Simulation summary

| Formula | Space group | System | Method | Remark | S at carrier concentration 1e+18 cm⁻³ and T = 900 K [uV/K] | S at carrier concentration 1e+19 cm⁻³ and T = 900 K [uV/K] | S at carrier concentration 1e+20 cm⁻³ and T = 900 K [uV/K] | S at carrier concentration 1e+21 cm⁻³ and T = 900 K [uV/K] |
|---|---|---|---|---|---|---|---|---|
| RuSbS | P21/c | electrons | r2SCAN + SOC | The undoped crystal's own electrons and holes change the coefficient by 10 μV/K or more up to 10¹⁹ per cm³ at 900 K, and the second set's often at heavier doping and lower temperature too. Those values hang on the gap, and on giving electrons and holes the same relaxation time. r2SCAN usually makes a gap too narrow. HSE06 gives these bands a gap of 1.49 eV | -228 | -592 | -418 | -230 |
| double perovskite Ba₂ZnUO₆ | - | electrons | r2SCAN + SOC | The undoped crystal's own electrons and holes change the coefficient by 10 μV/K or more up to 10¹⁹ per cm³ at 900 K, and the second set's often at heavier doping and lower temperature too. Those values, of which some even have their sign reversed, hang on the gap, and on giving electrons and holes the same relaxation time. r2SCAN usually makes a gap too narrow. HSE06 gives these bands a gap of 3.27 eV; The electrons are so heavy that they may hop rather than move in bands, which the calculation assumes | 1022 | -424 | -420 | -216 |